DFT results

[r2SCAN+rVV10] Np2SnCl8 [No. 12]: distance to the convex hull = 67 meV/atom, cohesive energy (E_coh) = 4.27 eV per atom, ρ = 4.97 g/cm³, E_form (SOC) = -2.056 eV per atom
[r2SCAN+rVV10] C12H22IPSi [No. 4]: distance to the convex hull = 72 meV/atom, cohesive energy (E_coh) = 4.31 eV per atom, ρ = 1.55 g/cm³, E_form (SOC) = -0.158 eV per atom
[r2SCAN+rVV10] C2H7N9O3 [No. 2]: distance to the convex hull = 389 meV/atom, cohesive energy (E_coh) = 4.12 eV per atom, ρ = 1.87 g/cm³
[r2SCAN+rVV10] RbCuSb2Cl8 [P-1]: distance to the convex hull = 42 meV/atom, cohesive energy (E_coh) = 2.96 eV per atom, ρ = 3.21 g/cm³, E_form (SOC) = -1.197 eV per atom